Computed values

copper magnesium tin selenide (Cu$_2$MgSnSe$_4$) (P$\bar{4}$2m, tetragonal) (T/K = 300) was studied in r2SCAN, where its cubic anharmonic force as a percentage of the harmonic force at classical thermal displacements equals 24, its percent of heat-carrying phonon scattering due to four-phonon processes equals 17 and its coherence contribution to lattice thermal conductivity in percent equals 2.

Within r2SCAN+U shifted to the HSE06 gap, BaCr(PO$_4$)$_2$ (P$\bar{3}$, trigonal) is found to have a computed onset energy in excess of the band gap E$_g$ of 0.14 eV, a threshold energy for direct absorption of 10 per micrometer of 2.24 eV, a direct absorption coefficient at 589 nm of 0.00 per μm and a maximum theoretical PV efficiency for a 0.5-micrometer-thick absorber (direct absorption only) of 18.0 %.

Within r2SCAN, Mg3In3Sn (P63/m) is found to have a nearest-neighbour Mg–In distance of 3.06 Å and a nearest-neighbour Mg–Sn distance of 3.17 Å.

CrZrTi$_2$S$_6$ (R3, rhombohedral) was studied in r2SCAN, where its E$_{form}$ equals -1.48 eV atom⁻¹.

VS2Cl2 (C2/m) was studied in r2SCAN+rVV10, where its vanadium 3d occupation number per atom equals 3.7, its normalized first moment of the occupied V 3d projected density of states about the VBM equals -2.02 eV, its sulfur 3p occupation number per atom equals 4.1, its chlorine 3p occupation number per atom equals 5.4 and its normalized first moment of the occupied Cl 3p projected density of states about the VBM equals -2.89 eV.

N-type carriers in Bi$_2$Cu$_2$O$_2$SeS (P4mm, tetragonal) was studied in HSE06 with spin–orbit coupling, where its maximum PF/τ at 300 K with a Seebeck coefficient of at least 100 μV/K in magnitude equals 3.3 ×10¹⁰ W/(m K² s), its maximum PF/τ at 600 K with a Seebeck coefficient of at least 100 μV/K in magnitude equals 14 ×10¹⁰ W/(m K² s) and its maximum PF/τ at 900 K with a Seebeck coefficient of at least 100 μV/K in magnitude equals 46 ×10¹⁰ W/(m K² s).

Within WC, Ba$_4$SnSiO$_8$ (Pm, monoclinic) is found to have a computed electronic band gap of 3.20 eV.

MnRhGa$_2$ (P4/mmm, tetragonal) was studied in r2SCAN, where its gallium 4p occupation number per atom equals 2.3 and its occupied Ga 4p band centre relative to E$_F$ equals -4.38 eV.

Within r2SCAN, AgPdPtO4 (Imma) is found to have a nearest-neighbour Pt–O distance of 2.02 Å, a nearest-neighbour Pd–O distance of 2.05 Å and a nearest-neighbour Ag–O distance of 2.26 Å.

Within r2SCAN+rVV10, scandium(III) telluride (Sc$_2$Te$_3$) (Fdd2, orthorhombic) is found to have an energy above the convex hull of 96 meV per atom, a cohesion energy of 4.53 eV atom⁻¹, a crystallographic density D$_x$ of 5.13 g cm⁻³ and an energy of formation including the spin-orbit interaction of -1.338 eV atom⁻¹. Experimentally, Sc2Te3 (hexagonal) has a density of 5.29 g/cm³ (298 K). Experimentally, Sc2Te3 (phase not stated) has a cohesive energy of 4.38 eV per atom (heats of formation).

Within r2SCAN+rVV10 with HSE06 band edges, CaZrO$_3$(010) on a Cu$_2$CdSnS$_4$(001) substrate is found to have a VBO (film relative to the substrate) of -1.61 eV and a CBO (film relative to the substrate) of 2.96 eV.

Within r2SCAN, Li$_4$AgGaAl$_2$ (P$\bar{4}$m2, tetragonal) is found to have an ε′(633 nm) of 2.5 and an ε$_2$ at 633 nm of 7.1.

YTa$_3$O$_9$ (P1, triclinic) was studied in r2SCAN, where its energy above the convex hull equals 46 meV per atom, its cohesion energy equals 7.39 eV atom⁻¹, its crystallographic density D$_x$ equals 7.30 g cm⁻³ and its energy of formation including the spin-orbit interaction equals -3.262 eV atom⁻¹.

rock-salt calcium selenide was studied in AM05, where its B$_0$ equals 50 GPa. Experimentally, it has a bulk modulus of 51 GPa.

Within r2SCAN with HSE06 band edges, Li on Zn's site in Ag2ZnIn2S5 (Cm) is found to have a (0/−) charge transition level above the VBM of 0.12 eV and a (0/−) charge transition level below the CBM of 1.12 eV.

Within DD-RSH-CAM, a Se vacancy (VSe) in Cd$_3$BeSe$_4$ (P$\bar{4}$3m, cubic) is found to have a (2+/0) charge transition level above the VBM of 1.31 eV and a (2+/0) charge transition level below the CBM of 1.29 eV.

Within r2SCAN, LuRu$_2$ (P6$_3$/mmc, hexagonal) is found to have a ρλ figure of merit along the worst transport axis of 14.6 ×10⁻¹⁶ Ω m² and a transport spin polarisation of 0.0 %.

Within GAM, a neutral Ni vacancy (11-fold site) in Sc2Ni3Sn2 (R3m) (28-atom cell, from the pure elements) (remark: doubtful: it includes the strain energy of another functional's geometry) is found to have an energy of formation of 1.29 eV.

MgInGaO$_4$ (R3m, rhombohedral) was studied in r2SCAN, where its largest component of the Pockels tensor equals 2.33 pm/V, its maximum electro-optic figure of merit n³r equals 15.5 pm/V and its largest electro-optic n³r normalised to the permittivity along the field equals 1.45 pm/V.

Within r2SCAN+U, Ni$_2$FeNbO$_6$ (R3, rhombohedral) (T/K = 300) is found to have a phonon frequency at which cumulative κ$_{lat}$ reaches 50% of the total of 74 cm-1 and a phonon frequency at which cumulative κ$_{lat}$ reaches 90% of the total of 191 cm-1.

N-type carriers in Ga$_4$TiO$_8$ (C2/m, monoclinic) was studied in r2SCAN with spin–orbit coupling, where its maximum S²σ/τ at 300 K equals 11 ×10¹⁰ W/(m K² s), its maximum S²σ/τ at 600 K equals 17 ×10¹⁰ W/(m K² s) and its maximum S²σ/τ at 900 K equals 19 ×10¹⁰ W/(m K² s).

Within r2SCAN+rVV10, Fr5AuO2Te (P4/mmm) is found to have an electron density-of-states effective mass of 0.48 mₑ, a N$_C$ (300 K) of 8.4e+18 cm^-3, a spacing of the two lowest CBs of 1.21 eV, a m$_h$* of 2.1 mₑ, a hole density-of-states effective mass of 7.9 mₑ and an effective density of states at the valence band edge at 300 K of 5.5e+20 cm^-3.

Ag$_4$Mg$_5$Tl (P4/mmm, tetragonal) (in the Ag$_4$Mg$_5$Al lattice) was studied in SCAN+rVV10 (remark: doubtful: it relaxed to a cell whose proportions differ from the given one's by over 8%), where its density of states within about 0.2 eV of the Fermi energy equals 0.255 states/eV per atom.

HfInBi$_2$ (R$\bar{3}$m, rhombohedral) was studied in r2SCAN+rVV10, where its imaginary part of the interband dielectric function at 0.5 eV equals 28, its imaginary part of the interband dielectric function at 0.75 eV equals 28, its imaginary part of the interband dielectric function at 1 eV equals 26, its imaginary part of the interband dielectric function at 1.25 eV equals 26, its imaginary part of the interband dielectric function at 1.5 eV equals 28 and its imaginary part of the interband dielectric function at 2 eV equals 28.